Within r2SCAN + spin-orbit coupling, ZrMnAl5 intermetallic (P4/mmm) is found to have a magnetocrystalline anisotropy coefficient of -0.16 MJ/m³ and a magneto-crystalline anisotropy energy E_MCA of -0.12 meV per magnetic atom. Within r2SCAN + spin-orbit coupling, Sc3HfCo8 intermetallic (R3m) is found to have a magnetocrystalline anisotropy coefficient of 0.49 MJ/m³, a magneto-crystalline anisotropy energy E_MCA of 0.063 meV per magnetic atom, a μ₀H_a of 2.1 T, a κ (magnetic hardness) of 1.33, a theoretical (BH)_max of 69 kJ/m³ and a spin contribution to the magnetization of 0.59 T. Pd4PtAu intermetallic (P4/mmm) was studied in r2SCAN + spin-orbit coupling, where its magnetocrystalline anisotropy coefficient equals 3.88 MJ/m³, its μ₀H_a equals 47 T, its κ (magnetic hardness) equals 10.72 and its spin contribution to the magnetization equals 0.21 T. Within r2SCAN + spin-orbit coupling, TaCoRhPd intermetallic (Pmmm) is found to have a magnetocrystalline anisotropy coefficient of 0.94 MJ/m³ and a magneto-crystalline anisotropy energy E_MCA of 0.33 meV per magnetic atom. Within r2SCAN + spin-orbit coupling, NiPt2Cu intermetallic (I4/mmm) is found to have a magnetocrystalline anisotropy coefficient of -3.46 MJ/m³, a magneto-crystalline anisotropy energy E_MCA of -1.2 meV per magnetic atom and a spin contribution to the magnetization of 0.36 T. Fe2Rh2Pt5 intermetallic (Fmmm) was studied in r2SCAN + spin-orbit coupling, where its magnetocrystalline anisotropy coefficient equals 2.35 MJ/m³, its magneto-crystalline anisotropy energy E_MCA equals 0.95 meV per magnetic atom, its μ₀H_a equals 6.8 T, its κ (magnetic hardness) equals 1.97, its theoretical (BH)_max equals 152 kJ/m³ and its spin contribution to the magnetization equals 0.87 T. Within r2SCAN + spin-orbit coupling, SrCuF6 (P-1) is found to have a magnetocrystalline anisotropy coefficient of 0.16 MJ/m³ and a magneto-crystalline anisotropy energy E_MCA of 0.098 meV per magnetic atom. Within r2SCAN + spin-orbit coupling, Hf6FeCo5 (Immm) is found to have a magnetocrystalline anisotropy coefficient of 0.058 MJ/m³, a magneto-crystalline anisotropy energy E_MCA of 0.012 meV per magnetic atom and a spin contribution to the magnetization of 0.31 T. Within r2SCAN + spin-orbit coupling, CoRhAs (cobalt rhodium arsenide) (P4/nmm) is found to have a magnetocrystalline anisotropy coefficient of 0.35 MJ/m³ and a magneto-crystalline anisotropy energy E_MCA of 0.086 meV per magnetic atom. Within r2SCAN + spin-orbit coupling, HgMn(SeCN)4 (I-4) is found to have a magnetocrystalline anisotropy coefficient of 0.012 MJ/m³ and a magneto-crystalline anisotropy energy E_MCA of 0.024 meV per magnetic atom. Within r2SCAN + spin-orbit coupling, Ni3Ir2 intermetallic (R-3m) is found to have a magnetocrystalline anisotropy coefficient of 14.1 MJ/m³, a magneto-crystalline anisotropy energy E_MCA of 1.8 meV per magnetic atom, a μ₀H_a of 54 T, a κ (magnetic hardness) of 6.40, a theoretical (BH)_max of 86 kJ/m³ and a spin contribution to the magnetization of 0.66 T. Within r2SCAN + spin-orbit coupling, NiRh2Pt intermetallic (I-4m2) is found to have a magnetocrystalline anisotropy coefficient of 3.23 MJ/m³, a magneto-crystalline anisotropy energy E_MCA of 1.1 meV per magnetic atom, a μ₀H_a of 22 T, a κ (magnetic hardness) of 5.47, a theoretical (BH)_max of 27 kJ/m³ and a spin contribution to the magnetization of 0.37 T. Fe2Ga intermetallic (P63/mmc) was studied in r2SCAN + spin-orbit coupling, where its magnetocrystalline anisotropy coefficient equals 1.30 MJ/m³, its magneto-crystalline anisotropy energy E_MCA equals 0.15 meV per magnetic atom, its μ₀H_a equals 2.0 T, its κ (magnetic hardness) equals 0.80, its theoretical (BH)_max equals 508 kJ/m³ and its spin contribution to the magnetization equals 1.60 T. Within r2SCAN + spin-orbit coupling, NiPdAu intermetallic (Cmcm) is found to have a magnetocrystalline anisotropy coefficient of 0.27 MJ/m³, a magneto-crystalline anisotropy energy E_MCA of 0.074 meV per magnetic atom, a μ₀H_a of 2.6 T, a κ (magnetic hardness) of 2.22, a theoretical (BH)_max of 14 kJ/m³ and a spin contribution to the magnetization of 0.26 T. Within r2SCAN + spin-orbit coupling, Sc2MnGe2 (scandium manganese germanide) (P4/mbm) is found to have a magnetocrystalline anisotropy coefficient of 0.30 MJ/m³. BaMnAsF (P4/nmm) was studied in r2SCAN + spin-orbit coupling, where its magnetocrystalline anisotropy coefficient equals 0.38 MJ/m³ and its magneto-crystalline anisotropy energy E_MCA equals 0.20 meV per magnetic atom.